Mg14NiVO16 (Pmmm, No. 47) by r2SCAN+U → V_zz at the Ni nucleus -1.19 ×10²¹ V/m², EFG asymmetry parameter η at the Ni site 0.10, Ni quadrupolar coupling constant C_Q (absolute value) 4.68 MHz, highest nuclear quadrupole resonance frequency of nickel 2.34 MHz, V_zz at the V nucleus -1.15 ×10²¹ V/m², EFG asymmetry parameter η at the V site 0.53
wolframite-type gallium tantalate (P2/c, No. 13), N_O defect, Wyckoff position 4g (0.27, 0.39, 0.42), chemical potential limit giving the lowest defect formation energy by r2SCAN with HSE06 band edges → formation energy ΔE_f with the Fermi level at the center of the bandgap 2.19 eV